DFT results

[r2SCAN meta-GGA] Ba2Pd(AsO4)2 in C2/m: heat capacity at 50 K and constant volume = 65 J/(mol K), heat capacity at 100 K and constant volume = 131 J/(mol K), heat capacity at 200 K and constant volume = 207 J/(mol K), heat capacity at 298 K and constant volume = 248 J/(mol K), heat capacity at 600 K and constant volume = 298 J/(mol K), heat capacity at 1000 K and constant volume = 313 J/(mol K)
[a learned potential, harmonic, on a structure that the potential relaxed and DFT didn't] Rb2PbO3 in Cmc2_1: first phononic band gap edge ratio from a machine-learned interatomic potential (upper/lower, 1 when there is no gap) = 1.1, zero-point energy from a machine-learned potential = 41.2 meV/atom, harmonic lattice entropy at 298 K from ML force field phonons = 198.6 J/(mol K)